Calculated properties

At the HSE06 level, Ba2SrTcO6 (P2_1/c) shows a max. abs. magnetic moment per Tc atom (within atomic spheres) of 0.54 Bohr magnetons. At the HSE06 level, BaCu2GaSe4 (I-42m) shows a max. abs. magnetic moment per Cu atom (within atomic spheres) of 0.19 Bohr magnetons. At the HSE06 level, CoGe3 (I41/acd) shows a max. abs. magnetic moment per Co atom (within atomic spheres) of 1.31 Bohr magnetons. According to HSE06, FrMnCl3 (P63/mmc) has a max. abs. magnetic moment per Mn atom (within atomic spheres) of 4.48 Bohr magnetons.